DFT results

Calculations on HfNiP [Pnma] with r2SCAN meta-GGA yield a colour CIELAB (L*) of 75, a colour CIELAB (a*) of 2, a colour CIELAB (b*) of 5 and a colour CIELAB (C*) of 5.

Calculations on the (001) surface of NiCu6 [C2/m] (15.0 Å film) with DFT (PBEsol) yield a work function of 4.62 eV.

Calculations on Rb2LiRhH6 [P-3m1] with r2SCAN+D3(BJ) yield a mean electron mass of 1.11 electron masses.

Calculations on rhombohedral MgSrTe2 [R-3m] with DFT (PBEsol) (remark: without LO-TO splitting) yield a top optical phonon of 218 cm⁻¹.

Calculations on AgZnAl [P3m1] with r2SCAN meta-GGA yield a reflectance (450 nm) of 76 %, a reflectance (550 nm) of 80 %, a reflectance (633 nm) of 81 % and a reflectance (650 nm) of 81 %.

With HSE06 hybrid DFT, we obtain for a Cu dopant on a Ga site (Cu_Ga) in wurtzite gallium nitride [P6_3mc] a transition level above valence band (+1/0) of 0.40 eV, a transition level below conduction band (+1/0) of 2.79 eV, a transition level above valence band (0/-1) of 1.12 eV, a transition level below conduction band (0/-1) of 2.08 eV, a transition level above valence band (-1/-2) of 2.84 eV and a transition level below conduction band (-1/-2) of 0.36 eV.

Calculations on tetragonal Ti2ZrHf3N6 [P4/mmm] with HSE06 hybrid DFT yield a calculated band gap of 0.00 eV.

Calculations on triclinic C11H12N4 [P-1] with r2SCAN+rVV10 yield an elastic constant (C11) of 19.4 GPa, an elastic constant (C12) of 8.0 GPa, an elastic constant (C13) of 2.9 GPa, an elastic constant (C22) of 30.8 GPa, an elastic constant (C23) of 8.4 GPa and an elastic constant (C33) of 26.5 GPa.

With r2SCAN+rVV10, we obtain for glassy Se57As26In17 (remark: a learned potential made the glass; this method failed its lab check; its conductivities tend to be low) a Allen-Feldman thermal conductivity (100 K) of 0.154 W/(m K), a Allen-Feldman thermal conductivity (150 K) of 0.166 W/(m K), a Allen-Feldman thermal conductivity (200 K) of 0.170 W/(m K), a Allen-Feldman thermal conductivity (250 K) of 0.173 W/(m K), a Allen-Feldman thermal conductivity (400 K) of 0.175 W/(m K) and a Allen-Feldman thermal conductivity (500 K) of 0.176 W/(m K).

Calculations on rhombohedral Zn3NpAs3 [R-3] with r2SCAN meta-GGA yield a site moments (Np) of 3.73 μB.

Calculations on amorphous Sn51Zn18In17Ga14 oxide with r2SCAN+rVV10 (remark: a learned potential made the glass) yield a density of 6.37 g/cm³.

With r2SCAN meta-GGA, we obtain for a neutral Sn-site vacancy (V_Sn) in rhombohedral barium hexafluorostannate [R-3] (Sn-rich) a change of net moment of 0.0 μB.

Calculations on negative charge carriers (e⁻) in hexagonal GST-147 with r2SCAN+SOC (remark: The undoped crystal's own electrons and holes change the coefficient by 10 μV/K or more up to 10¹⁸ per cm³ at 300 K, up to 10¹⁹ at 600 K and up to 10²⁰ at 900 K, and the second set's often at heavier doping and lower temperature too. Those values, of which some even have their sign reversed, hang on the gap, and on giving electrons and holes the same relaxation time. r2SCAN usually makes a gap too narrow. HSE06 gives these bands a gap of 0.10 eV) yield a Seebeck coefficient at 600 K (doping 1e+21 per cm³) of -80 μV/K.

With r2SCAN meta-GGA, we obtain for Mg3Ga2 [Immm] a unscreened plasma energy of free electrons of 7.33 eV, a least unscreened plasma energy over polarisations of 5.86 eV, a lowest plasmon of 12.71 eV, a plasmonic quality −ε1/ε2 at 633 nm of 0.05, a sunlight absorbed by an opaque piece of 26 % and a daylight through a 10 nm film of 9 %.

Calculations on MgFeRu [Imma] (double counting: fixed, bands: pbesol, kelvin: 600) with PBEsol+DMFT at 600 K with a fixed double counting yield a magnetic ions' share of the states at the poorer edge of the gap by DMFT, taken as 0 if there is no gap or a wide band sets it of 0.00 %.

Calculations on cubic NiTi3 [Pm-3n] with r2SCAN meta-GGA yield a quadrupole coupling size (Ni) of 0.686 MHz and a highest NQR line (Ni) of 0.365 MHz.

Calculations on monoclinic SnY4Te4 [C2/m] with r2SCAN+SOC (remark: The undoped crystal's own electrons and holes change the coefficient by 10 μV/K or more up to 10²⁰ per cm³ at 300 K, up to 10²⁰ at 600 K and up to 10²⁰ at 900 K, and the second set's often at heavier doping and lower temperature too. Those values, of which some even have their sign reversed, hang on the overlap, and on giving electrons and holes the same relaxation time. r2SCAN can close a real gap. HSE06 gives these bands no gap) yield a undoped Seebeck coefficient (third, 300 K) of -44 μV/K, a undoped Seebeck coefficient (third, 600 K) of -61 μV/K and a undoped Seebeck coefficient (third, 900 K) of -68 μV/K.

Calculations on glassy SiO2-ZrO2-B2O3 (20.8 mol% ZrO2 and 4.2 mol% B2O3, balance SiO2) with r2SCAN+rVV10 (remark: a learned potential made the glass) yield a density of 2.641 g/cm³, a Young's modulus of 57.498 GPa, a mean coordination of the cations of 4.160, a mean bond length of 1.708 Å and a formation energy of -3.035 eV/atom.

Calculations on triclinic H2SeCl [P1] (at 2 GPa) with rVV10 yield a lowest optical phonon at the zone centre (negative if imaginary) of 40.28 cm⁻¹.

Calculations on a Co dopant on an Al site (Co_Al) in rhombohedral Al4CdAs4Se [R3m] (site 3a at 0 0 0.4) with r2SCAN with HSE06 band edges yield an emission width at 300 K (electron capture at charge 0) of 0.27 eV.

Calculations on a Heusler AlCo2Nb(110) slab (4.2 Å film) with HSE12s (remark: doubtful) yield a work function of 4.56 eV.

With r2SCAN with HSE06 band edges, we obtain for the Sc self-interstitial (Sc_i) in trigonal ScCuS2 [P3m1] (remark: further charges may be stable) a zero phonon line (hole capture at charge +2) of 1.02 eV, a relaxation energy (hole capture at charge +2) of 0.28 eV, a mean phonon energy (hole capture at charge +2) of 33 meV, a lower bound on the Huang Rhys factor (hole capture at charge +2) of 8.3, a classical barrier to nonradiative capture (hole capture at charge +2) of 0.49 eV and an emission peak if radiative (hole capture at charge +2) of 0.74 eV.

Calculations on mobile holes (h⁺) in pharmacolite (CaHAsO4·2H2O) with r2SCAN+SOC (remark: The holes are so heavy that they may hop rather than move in bands, which the calculation assumes) yield a highest power factor over relaxation time (300 K) of 6.6 ×10¹⁰ W/(m K² s), a highest power factor over relaxation time (600 K) of 7.2 ×10¹⁰ W/(m K² s) and a highest power factor over relaxation time (900 K) of 7.0 ×10¹⁰ W/(m K² s).

Calculations on tetragonal digallium pentatelluride [I4/m] (at 600 K) with r2SCAN+rVV10 yield a cubic forces at classical thermal displacements percent of harmonic of 26, a four phonon percent of heat carrying phonons scattering of 13 and a tunnelling percent of conductivity of 5.